Simulation summary

Experiment gives SrSiO3 (C2/c) a standard entropy of 96.6 J/(mol K) (298 K). At the r2SCAN, harmonic level, delta′-SrSiO3 shows a ratio of the lowest phonon gap's upper edge to its lower (1 if there is no gap) by r2SCAN of 1.04, a zero-point energy by r2SCAN of 80.5 meV per atom and a vibrational entropy at 298 K by r2SCAN of 95.0 J/(mol K). According to PBEsol+DMFT, trigonal MoHfSnS6 in P3m1 (at 2 GPa) has an electronic heat capacity coefficient γ of 7.992 mJ/(mol K²). According to r²SCAN, Y2Co3Ga5 in Ibam has an energy above hull of 44 meV/atom, a cohesive energy of 4.12 eV/atom, a states at Fermi level of 0.37 per eV per atom, an unenhanced Sommerfeld coefficient of 8.6 mJ/(mol K²) and a density of 7.18 g/cm³. At the PBEsol+DMFT level, Ca2ZnNi2 in Immm shows an electronic heat capacity coefficient γ of 7.420 mJ/(mol K²). According to r²SCAN, monoclinic Ni8Si2Sb in C2/m has an energy above hull of 76 meV/atom, a cohesive energy of 4.75 eV/atom, a states at Fermi level of 0.66 per eV per atom, an unenhanced Sommerfeld coefficient of 17.2 mJ/(mol K²), a density of 8.42 g/cm³ and a formation energy with spin-orbit coupling of -0.286 eV/atom. At the r2SCAN+U level, orthorhombic Ni5MnO10B2 in Pmc2_1 shows an energy above hull of 3 meV/atom, a states at Fermi level of 0.19 per eV per atom, an unenhanced Sommerfeld coefficient of 8.1 mJ/(mol K²) and a density of 5.28 g/cm³. According to r²SCAN, trigonal Al2Ir2Si in P-3m1 has an energy above hull of 60 meV/atom, a cohesive energy of 6.02 eV/atom, a states at Fermi level of 0.35 per eV per atom, an unenhanced Sommerfeld coefficient of 4.10 mJ/(mol K²), a density of 10.32 g/cm³ and a formation energy with spin-orbit coupling of -0.787 eV/atom. At the r²SCAN level, monoclinic Zn2TeO5 in C2/c shows a vibrational entropy (50 K) of 11.2 J/(mol K), a vibrational entropy (100 K) of 41.6 J/(mol K), a vibrational entropy (200 K) of 105.6 J/(mol K), a vibrational entropy (298 K) of 160.8 J/(mol K), a vibrational entropy (600 K) of 280.0 J/(mol K) and a vibrational entropy (1000 K) of 376.8 J/(mol K). At the PBEsol+DMFT level, the (110) surface of Y2CoAg in P4/mmm (4.7 Å film) shows an electronic heat capacity coefficient γ of 13.592 mJ/(mol K²). According to r2SCAN+rVV10, CaHfSb2 in R3m has an energy above hull of 60 meV/atom, a cohesive energy of 4.47 eV/atom, a states at Fermi level of 0.23 per eV per atom, an unenhanced Sommerfeld coefficient of 2.16 mJ/(mol K²), a density of 6.85 g/cm³ and a formation energy with spin-orbit coupling of -0.854 eV/atom. According to GGA-PBEsol, pyrite-type MgTe2 has a mean linear thermal expansion coefficient at 300 K of 13.15 10⁻⁶/K, a mean Grüneisen parameter at 300 K of 1.208, a heat capacity at constant pressure at 300 K of 72.75 J/(mol K) and an entropy at 298.15 K of 121.95 J/(mol K). According to r2SCAN, harmonic, at constant volume, tetragonal Rh2NiTi in P4_2/mmc has a harmonic heat capacity at 298 K by r2SCAN of 92.8 J/(mol K). At the r²SCAN level, cubic Mn2VAs in Fm-3m shows an energy above hull of 273 meV/atom, a cohesive energy of 3.61 eV/atom, a states at Fermi level of 0.89 per eV per atom, an unenhanced Sommerfeld coefficient of 8.40 mJ/(mol K²) and a density of 6.86 g/cm³. According to PBEsol+DMFT, tetragonal InPd2Zr(110) surface in P4/mmm (t_film = 4.8 Å) has an electronic heat capacity coefficient γ of 7.532 mJ/(mol K²). At the r²SCAN level, NiAl3 with 1/8 substitution of Ni atoms by Ag shows a volume change on forming from the elements of -0.56 %, a heat of formation of -0.3455 eV/atom and an energy above competing phases of 0.0175 eV/atom. As measured, GaS (P63/mmc) has a heat capacity of 10.998 cal/(mol K) (298 K). According to r2SCAN+rVV10, hexagonal GaS in P-6m2 has an isochoric heat capacity (50 K) of 11.4 J/(mol K), an isochoric heat capacity (100 K) of 24.6 J/(mol K), an isochoric heat capacity (200 K) of 39.4 J/(mol K), an isochoric heat capacity (298 K) of 44.6 J/(mol K), an isochoric heat capacity (600 K) of 48.4 J/(mol K) and an isochoric heat capacity (1000 K) of 49.4 J/(mol K). At the r²SCAN level, orthorhombic MnSb3 in Pnma shows an energy above hull of 79 meV/atom, a cohesive energy of 2.75 eV/atom, a states at Fermi level of 0.35 per eV per atom, an unenhanced Sommerfeld coefficient of 3.28 mJ/(mol K²), a density of 6.30 g/cm³ and a formation energy with spin-orbit coupling of -0.039 eV/atom. At the PBEsol+DMFT level, monoclinic Cu3Sr2BaO6 in C2/m shows an electronic heat capacity coefficient γ of 10.63 mJ/(mol K²). At the r²SCAN level, rhombohedral GaNaO2 in R-3m shows a vibrational entropy (50 K) of 2.0 J/(mol K), a vibrational entropy (100 K) of 12.8 J/(mol K), a vibrational entropy (200 K) of 44.0 J/(mol K), a vibrational entropy (298 K) of 72.4 J/(mol K), a vibrational entropy (600 K) of 133.2 J/(mol K) and a vibrational entropy (1000 K) of 182.4 J/(mol K). At the r2SCAN+U level, tetragonal Pu4NaBr10 in I4/m shows an energy above hull of 0.0 meV/atom, a states at Fermi level of 0.88 per eV per atom, an unenhanced Sommerfeld coefficient of 31.0 mJ/(mol K²), a density of 6.21 g/cm³ and a states at Fermi level with spin-orbit coupling of 0.94 per eV per atom. At the r2SCAN+rVV10 level, RbCr5Te8 in C2/m shows an energy above hull of 0.0 meV/atom, a cohesive energy of 3.40 eV/atom, a states at Fermi level of 0.23 per eV per atom, an unenhanced Sommerfeld coefficient of 7.6 mJ/(mol K²), a density of 5.97 g/cm³ and a formation energy with spin-orbit coupling of -0.569 eV/atom. At the r²SCAN level, tetragonal Ir4SrSi2 in P4_2/mnm shows an energy above hull of 83 meV/atom, a cohesive energy of 6.30 eV/atom, a states at Fermi level of 0.41 per eV per atom, an unenhanced Sommerfeld coefficient of 6.79 mJ/(mol K²), a density of 13.38 g/cm³ and a formation energy with spin-orbit coupling of -0.627 eV/atom. At the r²SCAN level, tetragonal Pt2MnMg in P4/mmm shows an energy above hull of 24 meV/atom, a cohesive energy of 4.89 eV/atom, a states at Fermi level of 0.26 per eV per atom, an unenhanced Sommerfeld coefficient of 2.40 mJ/(mol K²), a density of 12.87 g/cm³ and a formation energy with spin-orbit coupling of -0.781 eV/atom. At the a learned potential, harmonic, on a structure that the potential relaxed and DFT didn't level, rhombohedral Pd2Y3 in R-3 shows a ratio of the lowest phonon gap's upper edge to its lower (1 if there is no gap) by a learned potential of 1, a zero-point energy by a learned potential of 20.1 meV per atom and a vibrational entropy at 298 K by a learned potential of 217.0 J/(mol K).